DFT results

| compound | symmetry | method | result |
|---|---|---|---|
| HfSeTe | P3m1, trigonal | r2SCAN+D3(BJ) | lowest ω_opt(Γ) (< 0 if imaginary) 91.30 cm⁻¹ |
| NPaS | P4/nmm, tetragonal | r2SCAN meta-GGA | V/N 16 Å3/atom |